Simulation summary

Calculations on CrVW2O8 (Cmmm) with HSE06 yield an electronic permittivity of 5.86, a refractive index of 2.42, a birefringence of 0.205, a reflectance below the gap of 0.173 and an electronic polarisability of 19.1 Å³ per formula unit.

With r2SCAN, we obtain for monoclinic As4Hf2Ni2Pd2Zr (Pm, No. 6) a resistivity times mean free path along worst axis of 235 ×10⁻¹⁶ Ω m².

Calculations on trigonal CrCsH6MgRb (P3m1, No. 156) (FM ordering) with PBEsol+SOC yield a largest spin moment on one atom of 1.917 μB and a largest orbital moment on one atom, in size of 0.005 μB.

With r²SCAN+rVV10 and HSE06, we obtain for CuZrF6·4H2O (P21/c) an electronic permittivity of 2.17, an ionic permittivity of 4.25, a refractive index of 1.47, a birefringence of 0.045, a reflectance below the gap of 0.037 and an electronic polarisability of 13.1 Å³ per formula unit.